Calculated properties

When BiCo₂GaO₅ (P2₁/c, no. 14) is calculated with r²SCAN+U+rVV10, the max. atomic moment is 2.58 Bohr magnetons, the μ_0M_s is 0.00 T and the ferromagnetic stabilization energy relative to the lowest competing magnetic order is -20.3 meV per magnetic atom.
When GaRuO₄ (Pnc2, no. 30) is calculated with DFT-r2SCAN, the max. atomic moment is 1.36 Bohr magnetons, the μ_0M_s is 0.00 T and the ferromagnetic stabilization energy relative to the lowest competing magnetic order is -150 meV per magnetic atom.
When Pr₂Co₂GaC (Immm, no. 71) is calculated with DFT-r2SCAN (remark: 4f moments left out), the max. atomic moment is 0.82 Bohr magnetons, the μ_0M_s is 0.00 T, the abs((N_↑ − N_↓)/(N_↑ + N_↓)) at E_F is 0.00 % and the ferromagnetic stabilization energy relative to the lowest competing magnetic order is -22 meV per magnetic atom.
We ran DFT-r2SCAN on CeNi₃In₆ (Pmmn, no. 59) (remark: the magnetic order is undecided) and found that its max. atomic moment is 1.04 Bohr magnetons, its μ_0M_s is 0.00 T, its abs((N_↑ − N_↓)/(N_↑ + N_↓)) at E_F is 0.00 % and its ferromagnetic stabilization energy relative to the lowest competing magnetic order is -1 meV per magnetic atom.
We ran DFT-r2SCAN on TiMn₂Rh (Cmcm, no. 63) and found that its max. atomic moment is 3.63 Bohr magnetons, its μ_0M_s is 0.00 T, its abs((N_↑ − N_↓)/(N_↑ + N_↓)) at E_F is 0.00 % and its ferromagnetic stabilization energy relative to the lowest competing magnetic order is -77 meV per magnetic atom.
When LiNi₇O₈ (Cmmm, no. 65) is calculated with DFT-r2SCAN (remark: the magnetic order is undecided), the max. atomic moment is 1.59 Bohr magnetons, the μ_0M_s is 0.08 T and the ferromagnetic stabilization energy relative to the lowest competing magnetic order is -135 meV per magnetic atom.
We ran r²SCAN+rVV10 on Cu₃SnO₅ (P1, no. 1) and found that its max. atomic moment is 0.60 Bohr magnetons, its μ_0M_s is 0.00 T and its ferromagnetic stabilization energy relative to the lowest competing magnetic order is -61 meV per magnetic atom.
When Ga₂RuO₅ (C2/c, no. 15) is calculated with DFT-r2SCAN, the max. atomic moment is 1.11 Bohr magnetons, the μ_0M_s is 0.00 T and the ferromagnetic stabilization energy relative to the lowest competing magnetic order is -22 meV per magnetic atom.